InGeSb in R3m was studied in HSE06, where its unit cell volume (hexagonal axes) equals 254.6 Å³, its number of formula units Z equals 3 and its volume per atom equals 28.28 Å³.

Cd2OTe in P3m1 was studied in RPBE, where its unit cell volume equals 105.3 Å³ and its number of formula units Z equals 1.

Within r2SCAN+rVV10, Sc3SnO in Pm-3m is found to have a unit cell volume (Z = 1) of 86.25 Å³ and a volume per atom of 17.25 Å³.

RuVB3 in Cmcm was studied in r²SCAN, where its unit cell volume (20 atoms) equals 171.8 Å³.

chalcopyrite GaAgTe2 was studied in r²SCAN, where its unit cell volume equals 490.6 Å³, its number of formula units Z equals 4 and its volume per atom equals 30.66 Å³.

orthorhombic SiS2 was studied in r²SCAN, where its unit cell volume equals 318.6 Å³ and its number of formula units Z equals 4.

CaGeTe2 in P4/mmm was studied in r2SCAN+rVV10, where its unit cell volume (Z = 1) equals 117.5 Å³.

Within r²SCAN, Ir12Ru3Cr in P4/mmm is found to have a unit cell volume of 223.5 Å³ and a number of formula units Z of 1.

Within GGA-PBEsol, Pt3Cd in P-6m2 is found to have a unit cell volume (Z = 1) of 63.00 Å³.

Within r²SCAN, Be8Na5RbO11 in P-1 is found to have a unit cell volume of 537.0 Å³, a number of atoms in the cell of 50 and a volume per atom of 10.74 Å³.

cubic perovskite CsCaBr3 in Pm-3m was studied in r²SCAN, where its unit cell volume (5 atoms) equals 186.6 Å³.

Within r²SCAN, Ga3Cu2Mg4 in C2/m is found to have a unit cell volume of 313.2 Å³ and a number of atoms in the cell of 18.

MgCdZn2O4 in Cm was studied in SevenNet-l3i5 (machine-learned potential), where its unit cell volume (16 atoms) equals 215.1 Å³.

AuTa in P4/mmm was studied in MS2, where its unit cell volume (2 atoms) equals 34.01 Å³.

Within r²SCAN, ReW2Ti in Immm is found to have a unit cell volume (8 atoms) of 124.0 Å³ and a volume per atom of 15.50 Å³.

palmierite-type V2Ba3O8 was studied in vdW-DF3-opt2, where its unit cell volume (hexagonal axes, 39 atoms) equals 612.3 Å³ and its volume per atom equals 15.70 Å³.